Compound, Symmetry, Theory, Result, measured
NaAgSiF6, No. 19, r²SCAN, mass density 3.72 g/cm3; E_hull (compound itself excluded from the hull) 5 meV per atom; E_coh per atom 4.44 eV/atom, -
Sm4RhCu3, No. 25, r²SCAN, mass density 8.27 g/cm3; E_hull (compound itself excluded from the hull) 8 meV per atom; D(EF) 0.70 per eV per atom, -
Tm3Ir, Pnma, r²SCAN, mass density 11.53 g/cm3; D(EF) 0.727 per eV per atom, -
Ca2Mn2C3, No. 12, r²SCAN, mass density 3.94 g/cm3; E_hull (compound itself excluded from the hull) 108 meV per atom; E_coh per atom 4.87 eV/atom; D(EF) 0.39 per eV per atom, -
vaesite (nickel disulphide), -, r2SCAN+rVV10, mass density 4.49 g/cm3; E_hull (compound itself excluded from the hull) -62 meV per atom; E_coh per atom 4.15 eV/atom, "density 4.45 g/cm³ (vaesite, pyrite type, X-ray density from cell)"
rhombohedral bismuth iodide, No. 148, r2SCAN+D4, mass density 5.54 g/cm3; E_hull (compound itself excluded from the hull) -141 meV per atom, "density 5.778 g/cm³ (trigonal, D0_5 type)"
Ca2(CN2)I2, No. 12, r2SCAN+rVV10, mass density 3.50 g/cm3; E_hull (compound itself excluded from the hull) 12 meV per atom; E_coh per atom 4.90 eV/atom, -
CsNa3In4Te8, Pccm, r2SCAN+rVV10, mass density 5.33 g/cm3; E_hull (compound itself excluded from the hull) 8 meV per atom; E_coh per atom 2.94 eV/atom, -